Simulation summary

BaCa2ZnS4 [Cmcm]
functional: r2SCAN
mean Ba Bader volume: 26.8 Å³
mean Ca Bader volume: 13.3 Å³
mean Zn Bader volume: 12.7 Å³
mean S Bader volume: 32.0 Å³

ScMgHf2N (scandium magnesium hafnium nitride) [P4/mmm]
functional: r2SCAN
mean Sc Bader volume: 12.9 Å³
mean Mg Bader volume: 6.6 Å³
mean Hf Bader volume: 27.9 Å³
mean N Bader volume: 13.6 Å³